Calculated properties

At the r2SCAN+rVV10 level, HgHI (C2) shows a unit cell volume (Z = 4) of 357.2 Å³.
At the PBEsol+U level, tetragonal scheelite BiVO$_{4}$ (I4$_{1}$/a) shows a unit cell volume (24 atoms) of 303.9 Å³.
At the r²SCAN level, Mn5Ga8 (R3m) shows a unit-cell volume (hexagonal axes) of 1191 Å³ and a number of atoms in the cell of 78.
According to HSE12s, CdPb$_{3}$Sn$_{2}$Se$_{4}$Te$_{2}$ (C2) has a volume of the conventional unit cell (24 atoms) of 708.1 Å³ and a volume per atom of 29.50 Å³.